Calculations on cubic CuPdZnGa (space group F4̄3m, No. 216) with MACE-MPA-0 (machine-learned potential) yield a unit-cell volume of 225.2 Å³ and a number of atoms in the cell of 16.

Calculations on trigonal S (space group P3₁21, No. 152) with PBE+D3(BJ) yield a unit-cell volume (3 atoms) of 71.93 Å³.